Computed values

compound  symmetry  case  method  remark  result
Y2CoWO6  R-3  nonmagnetic calculation  LDA  -  electronic DOS in a window of about ±0.2 eV centered on the Fermi energy 0.735 states/eV per atom
RuGe2  C2/m  -  r²SCAN  -  electronic DOS in a window of about ±0.2 eV centered on the Fermi energy 0.183 states/eV per atom
NbPt2  Immm  lattice parameters set to NbCo2 values  optB88-vdW  -  electronic DOS in a window of about ±0.2 eV centered on the Fermi energy 0.500 states/eV per atom; Fermi-surface average of v_F 6.354 10⁵ m/s
Ga3AlN2As2  Cm  on the lattice of Ga3AlN2P2  r²SCAN  -  electronic DOS in a window of about ±0.2 eV centered on the Fermi energy 0.028 states/eV per atom
La4Sc  I4/m  -  PBEsol  -  electronic DOS in a window of about ±0.2 eV centered on the Fermi energy 1.573 states/eV per atom; Hill shear modulus 19.39 GPa; polycrystalline Young's modulus (Hill) 48.25 GPa; elastic stiffness c11 52.24 GPa; elastic stiffness c12 19.96 GPa; elastic stiffness c13 22.50 GPa
ScBN2  Aem2  -  rSCAN  -  electronic DOS in a window of about ±0.2 eV centered on the Fermi energy 0.030 states/eV per atom
Fe3Co2Al3  R3m  at a pressure of 12 GPa  r²SCAN  doubtful  electronic DOS in a window of about ±0.2 eV centered on the Fermi energy 0.493 states/eV per atom; spin polarisation in the vicinity of the Fermi level -0.03 %; maximum atom-resolved spin moment 2.665 μB
SrRuIrSe6  P312  -  WC  -  electronic DOS in a window of about ±0.2 eV centered on the Fermi energy 0.457 states/eV per atom
gold difluoride  Cmce  -1% [001] uniaxial strain  rVV10  -  electronic DOS in a window of about ±0.2 eV centered on the Fermi energy 0.533 states/eV per atom; E_strain 0.110 meV atom⁻¹; uniaxial normal stress (compression negative) -0.206 GPa
Ti2Ag  I4/mmm  -1.5% uniaxial strain along [001]  AM05  -  electronic DOS in a window of about ±0.2 eV centered on the Fermi energy 0.685 states/eV per atom; Fermi-surface average of v_F 3.307 10⁵ m/s
Hf5TaVC3  P3m1  at a pressure of 1.5 GPa  vdW-DF2  -  electronic DOS in a window of about ±0.2 eV centered on the Fermi energy 0.632 states/eV per atom; spin polarisation in the vicinity of the Fermi level -6.92 %; maximum atom-resolved spin moment 0.922 μB
Rh7Zn  Fm-3m  -  PBEsol  doubtful  electronic DOS in a window of about ±0.2 eV centered on the Fermi energy 1.171 states/eV per atom
CaRuSn  P4/nmm  (1 0 0) surface plane, film 11.3 angstroms in thickness  HSE06  -  electronic DOS in a window of about ±0.2 eV centered on the Fermi energy 0.325 states/eV per atom
Mo2Ge  P-3m1  -  PBEsol  -  electronic DOS in a window of about ±0.2 eV centered on the Fermi energy 0.741 states/eV per atom; Fermi-surface average of v_F 5.627 10⁵ m/s; directionally averaged bare plasma frequency 7.250 eV; ħω_p,ab 6.846 eV; c-axis Drude plasma frequency 7.996 eV; direction-averaged resistivity scaling figure of merit (ρ_0λ) 6.098 10⁻¹⁶ Ω m²
Sc3CPb  Pm-3m  -  LDA  -  electronic DOS in a window of about ±0.2 eV centered on the Fermi energy 0.485 states/eV per atom
ScTaIr2  Cmmm  -  r²SCAN  -  electronic DOS in a window of about ±0.2 eV centered on the Fermi energy 0.674 states/eV per atom; Fermi-surface average of v_F 4.569 10⁵ m/s; directionally averaged bare plasma frequency 5.324 eV; direction-averaged resistivity scaling figure of merit (ρ_0λ) 9.571 10⁻¹⁶ Ω m²
Ti5Nb  Amm2  uniaxially strained by -3% along [001], zero transverse strain  r²SCAN  -  electronic DOS in a window of about ±0.2 eV centered on the Fermi energy 1.240 states/eV per atom; E_strain 10.63 meV atom⁻¹; uniaxial normal stress (compression negative) -5.250 GPa
SbTeO  I4/mmm  -  WC  -  electronic DOS in a window of about ±0.2 eV centered on the Fermi energy 0.212 states/eV per atom
Mo2Ag2Cu  I4mm  at a pressure of 4 GPa  HSE12s+SOC  -  electronic DOS in a window of about ±0.2 eV centered on the Fermi energy 0.556 states/eV per atom
HfTaW4  Cmmm  -  LDA  -  electronic DOS in a window of about ±0.2 eV centered on the Fermi energy 0.594 states/eV per atom
B3AlAsSb3  R3m  lattice parameters set to B3AlPSb3 values  rSCAN  -  electronic DOS in a window of about ±0.2 eV centered on the Fermi energy 0.148 states/eV per atom
GaSn2Sb  I-42d  (110) surface, 6.7 Å film  MS-B86bl  -  electronic DOS in a window of about ±0.2 eV centered on the Fermi energy 0.254 states/eV per atom
L12 Pt3Al  -  -  optB86b-vdW  -  electronic DOS in a window of about ±0.2 eV centered on the Fermi energy 0.688 states/eV per atom; Fermi-surface average of v_F 3.818 10⁵ m/s
Ca2Cu3PdGe2P2  C2  -  PBEsol  -  electronic DOS in a window of about ±0.2 eV centered on the Fermi energy 0.267 states/eV per atom
HfW  P4/nmm  -  HSE12s  -  electronic DOS in a window of about ±0.2 eV centered on the Fermi energy 1.110 states/eV per atom; Fermi-surface average of v_F 3.329 10⁵ m/s
Mn3Ga2Al2  C2/m  -  LDA  -  electronic DOS in a window of about ±0.2 eV centered on the Fermi energy 0.573 states/eV per atom; spin polarisation in the vicinity of the Fermi level -46.99 %; maximum atom-resolved spin moment 2.869 μB
GaAl3N2As2  P3m1  -  HSE06  -  electronic DOS in a window of about ±0.2 eV centered on the Fermi energy 0.057 states/eV per atom
Zr2HgSn  P4/mmm  -  WC  -  electronic DOS in a window of about ±0.2 eV centered on the Fermi energy 0.759 states/eV per atom; Fermi-surface average of v_F 4.060 10⁵ m/s
D03 Mg3La  -  -  vdW-DF-cx  doubtful: the k-mesh, or the interpolation on it, may be too coarse  electronic DOS in a window of about ±0.2 eV centered on the Fermi energy 0.481 states/eV per atom; Fermi-surface average of v_F 5.898 10⁵ m/s
Ag2Zn  I4/mmm  ε_biax = +2.4% in the (100) plane, all other strains zero  PBEsol  -  electronic DOS in a window of about ±0.2 eV centered on the Fermi energy 0.287 states/eV per atom; Fermi-surface average of v_F 11.42 10⁵ m/s
Ti2C  P42/mnm  -  r²SCAN  -  electronic DOS in a window of about ±0.2 eV centered on the Fermi energy 0.614 states/eV per atom; directionally averaged bare plasma frequency 3.944 eV; direction-averaged resistivity scaling figure of merit (ρ_0λ) 11.33 10⁻¹⁶ Ω m²
Sc3CuZn3Si2  P-62m  (10-10) surface plane, film 5.5 angstroms in thickness  r2SCAN+D3(BJ)  -  electronic DOS in a window of about ±0.2 eV centered on the Fermi energy 0.566 states/eV per atom